Simulation summary

crystal & symmetry & method & result \\
\hline
Bi3Sb & R3m & r²SCAN+rVV10 & unit cell volume (hexagonal axes, Z = 3) 411.8 Å³ \\
ordered Rb0.5K0.5Cl2 & P-1, triclinic & PET-MAD-S 1.6 (machine-learned potential) & cell volume V (12 atoms) 409.7 Å³; volume per atom 34.14 Å³ \\
SrMgSi & P4/nmm & PET-OMAD-S (machine-learned potential) & volume of the unit cell 150.4 Å³; number of formula units Z 2; volume per atom 25.07 Å³ \\
ordered Mg0.25Cd0.25Zn0.5O & Cm, monoclinic & GGA-PBEsol & unit cell volume (16 atoms) 206.1 Å³ \\
δ-titanium(II) hydride & - & GGA-PBE & cell volume V (12 atoms) 86.49 Å³ \\
CdBi2S4 & R-3m, rhombohedral & HSE06+D3 & unit cell volume (hexagonal axes) 514.2 Å³; number of atoms in the cell 21; volume per atom 24.49 Å³ \\
MgZr4InC2 & P-6m2, hexagonal & DFT-LDA & unit cell volume 143.2 Å³; number of atoms in the cell 8; volume per atom 17.91 Å³ \\
NbRu2Ni & P4/mmm, tetragonal & r²SCAN & cell volume 54.76 Å³; number of atoms in the cell 4 \\
ZnLaAg2 & R-3m, rhombohedral & r²SCAN & cell volume (hexagonal axes) 271.6 Å³; number of formula units Z 3 \\
IrCoGeSi & P2_1, monoclinic & PET-OMat-S (machine-learned potential) & unit cell volume (Z = 2) 106.6 Å³ \\
Mo5RhPt2 & P3m1, trigonal & MACE-MPA-0 (machine-learned potential) & unit cell volume 124.3 Å³; number of formula units Z 1; volume per atom 15.53 Å³ \\
HfNb3Si2Ge2 & Pm & GGA-PBEsol & unit cell volume 129.1 Å³; number of atoms in the cell 8 \\
InAl3N4 & Pmn2_1, orthorhombic & SevenNet-l3i5 (machine-learned potential) & cell volume V 189.0 Å³; number of formula units Z 2 \\
Sn3SiC4 & P-43m, cubic & GGA-PBEsol & cell volume 114.6 Å³; number of formula units Z 1; volume per atom 14.33 Å³ \\
Mn6SSe4Te & P3m1 & GGA-PBEsol & unit cell volume (12 atoms) 299.2 Å³; volume per atom 24.94 Å³ \\
α-zinc pyrovanadate & - & GGA-PBEsol & cell volume V (Z = 4) 583.0 Å³ \\
rhombohedral dibismuth tritelluride & - & vdW-DF2 & cell volume V (hexagonal axes, 15 atoms) 605.7 Å³ \\
Cu2NiSi & F-43m, cubic & r²SCAN & cell volume V 178.4 Å³; number of formula units Z 4; volume per atom 11.15 Å³ \\
Nb2VAu & Ama2, orthorhombic & GGA-PBEsol & volume of the unit cell 260.6 Å³; number of formula units Z 4 \\
TiCu2Si & F-43m, cubic & GGA-PBEsol & volume of the unit cell (Z = 4) 204.2 Å³ \\
Fe2Ni & I4/mmm & PET-OMat-S (machine-learned potential) & unit cell volume (Z = 2) 68.38 Å³ \\
Ba2SrCl6 & P-3m1 & r²SCAN+rVV10 & unit cell volume 277.6 Å³; number of formula units Z 1; volume per atom 30.84 Å³ \\
BaNdV2O6 & P4/mmm, tetragonal & GGA-PBE & unit cell volume 120.3 Å³; number of formula units Z 1 \\
Sr2Ca3C3P2 & Pnma & r²SCAN & cell volume 815.6 Å³; number of formula units Z 4 \\
InGaSeTe & Cm & PBE+D3(BJ) & volume of the unit cell 471.4 Å³; number of atoms in the cell 16 \\
CsBH2F2 & P1, triclinic & DFT-LDA & volume of the unit cell 183.8 Å³; number of formula units Z 2; volume per atom 15.31 Å³ \\
copper oxoselenite & R3m, rhombohedral & r²SCAN & volume of the conventional unit cell (hexagonal axes) 556.1 Å³; number of formula units Z 6; volume per atom 13.24 Å³ \\
BaNbO3 & P6_3/mmc, hexagonal & r²SCAN & unit cell volume 425.1 Å³; number of atoms in the cell 30 \\
MoTiCr2N4 & P2/m, monoclinic & GGA-PBEsol & volume of the unit cell (Z = 1) 72.07 Å³ \\
Pb4GeTe5 & I4/mmm, tetragonal & r²SCAN & volume of the conventional unit cell (20 atoms) 668.4 Å³ \\
AuIn & Pm-3m, cubic & GGA-PBEsol & cell volume V 40.10 Å³; number of atoms in the cell 2; volume per atom 20.05 Å³ \\
K2MgGeSe2S2 & C2, monoclinic & GGA-PBEsol & volume of the unit cell 396.4 Å³; number of formula units Z 2; volume per atom 24.78 Å³ \\